Computed values

Ag2 Ca1 O6 Se2 in C2/m by r2SCAN → ΔE_hull 78 meV atom⁻¹, cohesive energy (E_coh) 3.87 eV/atom, density ρ 5.35 g/cm³